{"compound": "Ca2CdIBr5", "space_group": "Cm", "method": "SevenNet-l3i5+D3(BJ) (machine-learned potential)", "volume of the unit cell [Å³]": 582.0, "number of atoms in the cell": 18}
{"compound": "TlCuS", "space_group": "P4/nmm", "method": "r2SCAN+rVV10", "volume of the unit cell (Z = 2) [Å³]": 122.8}
{"compound": "Sc2As", "space_group": "P-62m", "method": "r2SCAN", "volume of the unit cell (Z = 3) [Å³]": 179.2, "volume per atom [Å³]": 19.91}
{"compound": "ZrTi3S7Se", "space_group": "P3m1", "method": "r2SCAN+rVV10", "volume of the unit cell [Å³]": 246.4, "number of formula units Z": 1, "volume per atom [Å³]": 20.54}